Ca2O6SbY (space group P2_1/c, no. 14)
functional: PBE
net moment per formula unit: 0.00 μB

Co3O6Rh (space group Pc, no. 7)
functional: r²SCAN
remark: another spin order may be lower
net moment per formula unit: 6.0 μB

Co3Fe5Pd2 (space group P4/mmm, no. 123)
functional: PBEsol
remark: another spin order may be lower
total spin moment: 20.00 μB per formula unit

Fe4N (space group Pm-3m, no. 221)
functional: PBEsol
total magnetic moment: 7.13 μB per formula unit

B4InV4 (space group Pmmn, no. 59)
functional: r²SCAN
magnetic moment: 0.00 μB per formula unit

MnTe (space group Cmc2_1, no. 36)
functional: MN15-L
magnetic moment: 0.00 μB/formula unit

Br7CdLi7Mn6Se7 (space group P3, no. 143)
functional: r2SCAN+U+rVV10
total spin moment per formula unit: 0.00 μB

MgMn2O4 (space group Imma, no. 74)
functional: r2SCAN+U
magnetic moment per formula unit: 0.00 μB